Formula & Symmetry & Functional & Remark & Result \\
\hline
Al2CoLa & Cmcm & DFT (r2SCAN) & - & volume of the conventional unit cell (16 atoms) 304.0 Å³ \\
CoAu & P4/mmm & DFT (PBEsol) & - & unit cell volume 27.63 Å³; number of atoms in the cell 2 \\
TiRb2F8 & C2/m & DFT (r2SCAN) & - & volume of the conventional unit cell 394.7 Å³; number of atoms in the cell 22; volume per atom 17.94 Å³ \\
HfBaP2O8 & P-3m1 & DFT (r2SCAN) & - & volume of the unit cell (12 atoms) 180.3 Å³ \\
Pb2OSe & Pmmn & DFT (r2SCAN) & - & unit cell volume (8 atoms) 211.2 Å³ \\
ZrGeO4 & C2221 & rigid-ion Morse (force field) & - & unit cell volume (24 atoms) 638.6 Å³ \\
PbLi2GeS4 & I-42m & DFT (r2SCAN) & - & cell volume (16 atoms) 334.1 Å³ \\
Fe4MnZnO8 & F-43m & r2SCAN+U & - & volume of the unit cell 612.6 Å³; number of atoms in the cell 56; volume per atom 10.94 Å³ \\
C16H20NiO10 & P-1 & r2SCAN+rVV10 & - & conventional cell volume (47 atoms) 394.8 Å³; volume per atom 8.400 Å³ \\
AlCuNiNb & F-43m & DFT (r2SCAN) & - & conventional cell volume (Z = 4) 216.3 Å³ \\
In3AgCu2Mg8 & P4/mmm & DFT (r2SCAN) & - & conventional cell volume 278.5 Å³; number of atoms in the cell 14 \\
InTi2C & P63/mmc & PBE0 & - & volume of the conventional unit cell 118.6 Å³; number of formula units Z 2; volume per atom 14.82 Å³ \\
primitive mixed CuAu SnZnCu2Se4 & - & DFT (r2SCAN) & - & volume of the conventional unit cell 184.9 Å³; number of formula units Z 1 \\
Sn4Ni3 & C2/m & revPBE+D3 & D3 may have made this false & unit cell volume 244.0 Å³; number of atoms in the cell 14; volume per atom 17.43 Å³ \\
half-Heusler BiNiY & - & DFT (PBEsol) & - & unit cell volume (12 atoms) 261.5 Å³; volume per atom 21.79 Å³ \\
MnGdSrGeO6 & P21 & r2SCAN+U & - & cell volume V (Z = 2) 228.6 Å³ \\
ordered In0.5Ga0.5Sb & C222 & DFT (PBEsol) & - & conventional cell volume (8 atoms) 198.7 Å³ \\
ScGe2SbTe5 & P3m1 & rev-vdW-DF2 & - & volume of the unit cell 262.4 Å³; number of formula units Z 1 \\
wurtzite ZnTe & P63mc & PET-OMat-S (machine-learned potential) & - & volume of the unit cell 118.3 Å³; number of formula units Z 2 \\
Sc4SiPTe2 & P2/m & DFT (r2SCAN) & - & cell volume V 180.1 Å³; number of formula units Z 1; volume per atom 22.51 Å³ \\
AlMn & P4/nmm & DFT (r2SCAN) & - & unit-cell volume 56.68 Å³; number of atoms in the cell 4 \\
U3TiSn5 & P63/mcm & DFT (r2SCAN) & - & unit cell volume 454.0 Å³; number of atoms in the cell 18; volume per atom 25.22 Å³ \\
NdCuSe2 & P21/c & DFT (r2SCAN) & - & cell volume (Z = 4) 359.7 Å³ \\
VCu8 & I4/mmm & DFT (PBEsol) & not the ground state & unit cell volume (18 atoms) 210.1 Å³ \\
L10 PtFe & - & DFT (r2SCAN) & - & unit cell volume (Z = 1) 27.80 Å³ \\
Au3TlO6 & C2/m & SevenNet-0+D3(BJ) (machine-learned potential) & - & unit cell volume 285.9 Å³; number of formula units Z 2 \\
C3H6N8O & P21/c & r2SCAN+rVV10 & - & unit cell volume 661.7 Å³; number of formula units Z 4 \\
NiCu2 & Cmmm & DFT (PBEsol) & - & unit cell volume 131.5 Å³; number of formula units Z 4; volume per atom 10.96 Å³ \\
TlYTe4 & P4/nmm & r2SCAN+rVV10 & - & unit-cell volume 392.2 Å³; number of atoms in the cell 12 \\
HgCuTe2 & I-42d & DFT (r2SCAN) & - & cell volume V (Z = 4) 472.6 Å³ \\
Be2GeSiN4 & I-4 & r2SCAN+rVV10 & - & unit cell volume 139.4 Å³; number of formula units Z 2 \\
TcTa & Pm-3m & DFT (r2SCAN) & - & cell volume V 31.88 Å³; number of formula units Z 1 \\